Task: estimate the r²SCAN result for tetragonal Rb2KCu2Cl7 (rubidium potassium copper chloride) in I4/mmm.
Answer: mean local plus induced spin moment per Cu atom 0.61 Bohr magnetons

Q: What does r²SCAN give for perovskite-type Rh3LuB?
A: The mean local plus induced spin moment per Rh atom is 0.15 Bohr magnetons.